According to r2SCAN with spin–orbit coupling, electron transport in Ge₄Se₃S (space group Pmn2₁) (remark: The undoped crystal's own electrons and holes change the coefficient by 10 μV/K or more up to 10¹⁸ per cm³ at 900 K, and the second set's often at heavier doping and lower temperature too. Those values hang on the gap, and on giving electrons and holes the same relaxation time. r2SCAN usually makes a gap too narrow. HSE06 gives these bands a gap of 1.11 eV) has a thermopower S with 1e+18 carriers/cm³ at 900 K of -400 μV K⁻¹, a thermopower S with 1e+19 carriers/cm³ at 900 K of -504 μV K⁻¹, a thermopower S with 1e+20 carriers/cm³ at 900 K of -318 μV K⁻¹ and a thermopower S with 1e+21 carriers/cm³ at 900 K of -150 μV K⁻¹.

At the HSE06 with spin–orbit coupling level, electron transport in V₂Te₂O₉ (space group Fdd2) (remark: The electrons are so heavy that they may hop rather than move in bands, which the calculation assumes) shows a thermopower S with 1e+18 carriers/cm³ at 900 K of -817 μV K⁻¹, a thermopower S with 1e+19 carriers/cm³ at 900 K of -618 μV K⁻¹, a thermopower S with 1e+20 carriers/cm³ at 900 K of -420 μV K⁻¹ and a thermopower S with 1e+21 carriers/cm³ at 900 K of -222 μV K⁻¹.

According to r2SCAN with spin–orbit coupling, electron transport in ErAl₃(BO₃)₄ (space group R32) has a thermopower S with 1e+18 carriers/cm³ at 900 K of -782 μV K⁻¹, a thermopower S with 1e+19 carriers/cm³ at 900 K of -583 μV K⁻¹, a thermopower S with 1e+20 carriers/cm³ at 900 K of -384 μV K⁻¹ and a thermopower S with 1e+21 carriers/cm³ at 900 K of -182 μV K⁻¹.

At the HSE06 with spin–orbit coupling level, electrons in Ag2CdGeTe4 (space group I-4) shows a thermopower S with 1e+18 carriers/cm³ at 900 K of -352 μV K⁻¹, a thermopower S with 1e+19 carriers/cm³ at 900 K of -316 μV K⁻¹, a thermopower S with 1e+20 carriers/cm³ at 900 K of -179 μV K⁻¹ and a thermopower S with 1e+21 carriers/cm³ at 900 K of -76 μV K⁻¹.

At the r2SCAN with spin–orbit coupling level, electron transport in rubidium palladium sulfide Rb₂Pd₃S₄ (space group Fmmm) (remark: The undoped crystal's own electrons and holes change the coefficient by 10 μV/K or more up to 10¹⁸ per cm³ at 900 K, and the second set's often at heavier doping and lower temperature too. Those values hang on the gap, and on giving electrons and holes the same relaxation time. r2SCAN usually makes a gap too narrow. HSE06 gives these bands a gap of 2.20 eV) shows a thermopower S with 1e+18 carriers/cm³ at 900 K of -738 μV K⁻¹, a thermopower S with 1e+19 carriers/cm³ at 900 K of -552 μV K⁻¹, a thermopower S with 1e+20 carriers/cm³ at 900 K of -354 μV K⁻¹ and a thermopower S with 1e+21 carriers/cm³ at 900 K of -157 μV K⁻¹.

At the HSE06 with spin–orbit coupling level, electron transport in calcium tin sulfide CaSn₂S₃ (space group I4/mmm) shows a thermopower S with 1e+18 carriers/cm³ at 900 K of 20 μV K⁻¹, a thermopower S with 1e+19 carriers/cm³ at 900 K of -261 μV K⁻¹, a thermopower S with 1e+20 carriers/cm³ at 900 K of -186 μV K⁻¹ and a thermopower S with 1e+21 carriers/cm³ at 900 K of -73 μV K⁻¹.

At the r2SCAN with spin–orbit coupling level, electron transport in BaSrZrSnO₆ (space group F4̄3m) shows a thermopower S with 1e+18 carriers/cm³ at 900 K of -750 μV K⁻¹, a thermopower S with 1e+19 carriers/cm³ at 900 K of -552 μV K⁻¹, a thermopower S with 1e+20 carriers/cm³ at 900 K of -359 μV K⁻¹ and a thermopower S with 1e+21 carriers/cm³ at 900 K of -193 μV K⁻¹.

According to HSE06 with spin–orbit coupling, holes in Ca2ZrTiSi2O10 (space group P-1) has a thermopower S with 1e+18 carriers/cm³ at 900 K of 836 μV K⁻¹, a thermopower S with 1e+19 carriers/cm³ at 900 K of 638 μV K⁻¹, a thermopower S with 1e+20 carriers/cm³ at 900 K of 440 μV K⁻¹ and a thermopower S with 1e+21 carriers/cm³ at 900 K of 246 μV K⁻¹.

At the r2SCAN with spin–orbit coupling level, holes in Sr2Sc2O5 (space group C2/m) shows a thermopower S with 1e+18 carriers/cm³ at 900 K of 804 μV K⁻¹, a thermopower S with 1e+19 carriers/cm³ at 900 K of 606 μV K⁻¹, a thermopower S with 1e+20 carriers/cm³ at 900 K of 409 μV K⁻¹ and a thermopower S with 1e+21 carriers/cm³ at 900 K of 218 μV K⁻¹.

At the HSE06 with spin–orbit coupling level, hole carriers in magnesium cadmium selenide Mg₃CdSe₄ (space group P4̄3m) shows a thermopower S with 1e+18 carriers/cm³ at 900 K of 745 μV K⁻¹, a thermopower S with 1e+19 carriers/cm³ at 900 K of 547 μV K⁻¹, a thermopower S with 1e+20 carriers/cm³ at 900 K of 351 μV K⁻¹ and a thermopower S with 1e+21 carriers/cm³ at 900 K of 173 μV K⁻¹.

According to HSE06 with spin–orbit coupling, electrons in Ca6Se5S (space group C2/m) has a thermopower S with 1e+18 carriers/cm³ at 900 K of -631 μV K⁻¹, a thermopower S with 1e+19 carriers/cm³ at 900 K of -433 μV K⁻¹, a thermopower S with 1e+20 carriers/cm³ at 900 K of -240 μV K⁻¹ and a thermopower S with 1e+21 carriers/cm³ at 900 K of -80 μV K⁻¹.

According to r2SCAN with spin–orbit coupling, electrons in BiTeS (space group C2/m) (remark: The undoped crystal's own electrons and holes change the coefficient by 10 μV/K or more up to 10²⁰ per cm³ at 300 K, up to 10²⁰ at 600 K and up to 10²⁰ at 900 K, and the second set's often at heavier doping and lower temperature too. Those values hang on the overlap, and on giving electrons and holes the same relaxation time. r2SCAN can close a real gap. HSE06 gives these bands no gap) has a thermopower S with 1e+18 carriers/cm³ at 900 K of -116 μV K⁻¹, a thermopower S with 1e+19 carriers/cm³ at 900 K of -117 μV K⁻¹, a thermopower S with 1e+20 carriers/cm³ at 900 K of -118 μV K⁻¹ and a thermopower S with 1e+21 carriers/cm³ at 900 K of -39 μV K⁻¹.

At the r2SCAN with spin–orbit coupling level, hole carriers in C₁₂H₁₂Br₂CdN₂O₂ (space group P1̄) (remark: The holes are so heavy that they may hop rather than move in bands, which the calculation assumes) shows a thermopower S with 1e+18 carriers/cm³ at 900 K of 785 μV K⁻¹, a thermopower S with 1e+19 carriers/cm³ at 900 K of 586 μV K⁻¹, a thermopower S with 1e+20 carriers/cm³ at 900 K of 388 μV K⁻¹ and a thermopower S with 1e+21 carriers/cm³ at 900 K of 186 μV K⁻¹.

At the HSE06 with spin–orbit coupling level, electron transport in B20 RhSi (space group P2₁3) shows a thermopower S with 1e+18 carriers/cm³ at 900 K of 17 μV K⁻¹, a thermopower S with 1e+19 carriers/cm³ at 900 K of 17 μV K⁻¹, a thermopower S with 1e+20 carriers/cm³ at 900 K of 10 μV K⁻¹ and a thermopower S with 1e+21 carriers/cm³ at 900 K of -44 μV K⁻¹.

According to r2SCAN with spin–orbit coupling, hole carriers in h-BN (space group P6₃/mmc) has a thermopower S with 1e+18 carriers/cm³ at 900 K of 832 μV K⁻¹, a thermopower S with 1e+19 carriers/cm³ at 900 K of 634 μV K⁻¹, a thermopower S with 1e+20 carriers/cm³ at 900 K of 435 μV K⁻¹ and a thermopower S with 1e+21 carriers/cm³ at 900 K of 236 μV K⁻¹.

According to r2SCAN with spin–orbit coupling, electron transport in SrSi2-type BaSi₂ (remark: The undoped crystal's own electrons and holes change the coefficient by 10 μV/K or more up to 10¹⁹ per cm³ at 300 K, up to 10²⁰ at 600 K and up to 10²¹ at 900 K, and the second set's often at heavier doping and lower temperature too. Those values, of which some even have their sign reversed, hang on the gap, and on giving electrons and holes the same relaxation time. r2SCAN usually makes a gap too narrow. HSE06 gives these bands a gap of 0.36 eV) has a thermopower S with 1e+18 carriers/cm³ at 900 K of 101 μV K⁻¹, a thermopower S with 1e+19 carriers/cm³ at 900 K of 95 μV K⁻¹, a thermopower S with 1e+20 carriers/cm³ at 900 K of 13 μV K⁻¹ and a thermopower S with 1e+21 carriers/cm³ at 900 K of -167 μV K⁻¹.

At the r2SCAN with spin–orbit coupling level, electron transport in lead tantalum fluoride PbTaF₇ (space group P2₁/m) shows a thermopower S with 1e+18 carriers/cm³ at 900 K of -751 μV K⁻¹, a thermopower S with 1e+19 carriers/cm³ at 900 K of -553 μV K⁻¹, a thermopower S with 1e+20 carriers/cm³ at 900 K of -355 μV K⁻¹ and a thermopower S with 1e+21 carriers/cm³ at 900 K of -162 μV K⁻¹.

According to HSE06 with spin–orbit coupling, electron transport in stannite Cu₂ZnSnS₄ has a thermopower S with 1e+18 carriers/cm³ at 900 K of -438 μV K⁻¹, a thermopower S with 1e+19 carriers/cm³ at 900 K of -250 μV K⁻¹ and a thermopower S with 1e+20 carriers/cm³ at 900 K of -124 μV K⁻¹.

According to r2SCAN with spin–orbit coupling, electron transport in niobium oxide Nb₂O₅ (space group C2) has a thermopower S with 1e+18 carriers/cm³ at 900 K of -749 μV K⁻¹, a thermopower S with 1e+19 carriers/cm³ at 900 K of -551 μV K⁻¹, a thermopower S with 1e+20 carriers/cm³ at 900 K of -355 μV K⁻¹ and a thermopower S with 1e+21 carriers/cm³ at 900 K of -176 μV K⁻¹.

According to HSE06 with spin–orbit coupling, electron transport in indium oxide InO (space group I4/mmm) has a thermopower S with 1e+18 carriers/cm³ at 900 K of -428 μV K⁻¹, a thermopower S with 1e+19 carriers/cm³ at 900 K of -236 μV K⁻¹ and a thermopower S with 1e+20 carriers/cm³ at 900 K of -85 μV K⁻¹.

At the HSE06 with spin–orbit coupling level, electron transport in rhombohedral BaCN₂ shows a thermopower S with 1e+18 carriers/cm³ at 900 K of -607 μV K⁻¹, a thermopower S with 1e+19 carriers/cm³ at 900 K of -409 μV K⁻¹, a thermopower S with 1e+20 carriers/cm³ at 900 K of -217 μV K⁻¹ and a thermopower S with 1e+21 carriers/cm³ at 900 K of -56 μV K⁻¹.

According to r2SCAN with spin–orbit coupling, hole carriers in Cu₂BeSiSe₄ (space group I4̄2m) (remark: The undoped crystal's own electrons and holes change the coefficient by 10 μV/K or more up to 10¹⁸ per cm³ at 900 K, and the second set's often at heavier doping and lower temperature too. Those values hang on the gap, and on giving electrons and holes the same relaxation time. r2SCAN usually makes a gap too narrow. HSE06 gives these bands a gap of 1.63 eV) has a thermopower S with 1e+18 carriers/cm³ at 900 K of 495 μV K⁻¹, a thermopower S with 1e+19 carriers/cm³ at 900 K of 508 μV K⁻¹, a thermopower S with 1e+20 carriers/cm³ at 900 K of 318 μV K⁻¹ and a thermopower S with 1e+21 carriers/cm³ at 900 K of 159 μV K⁻¹.

According to r2SCAN with spin–orbit coupling, electrons in La2Si4CN6 (space group Pnma) has a thermopower S with 1e+18 carriers/cm³ at 900 K of -693 μV K⁻¹, a thermopower S with 1e+19 carriers/cm³ at 900 K of -494 μV K⁻¹, a thermopower S with 1e+20 carriers/cm³ at 900 K of -298 μV K⁻¹ and a thermopower S with 1e+21 carriers/cm³ at 900 K of -112 μV K⁻¹.

At the HSE06 with spin–orbit coupling level, holes in BaO2 (space group C2/c) shows a thermopower S with 1e+18 carriers/cm³ at 900 K of 890 μV K⁻¹, a thermopower S with 1e+19 carriers/cm³ at 900 K of 692 μV K⁻¹, a thermopower S with 1e+20 carriers/cm³ at 900 K of 494 μV K⁻¹ and a thermopower S with 1e+21 carriers/cm³ at 900 K of 297 μV K⁻¹.